Compound	Symmetry	Functional	C_p at room temperature (MLIP) [J/(mol K)]
Y2TiOs3Al8	Cmcm, #63	a learned potential, quasi-harmonic to first order, at constant pressure, on a structure that the potential relaxed and DFT didn't	318
Tb2RuIn	Fm-3m, #225	a learned potential, quasi-harmonic to first order, at constant pressure, on a structure that the potential relaxed and DFT didn't	99.2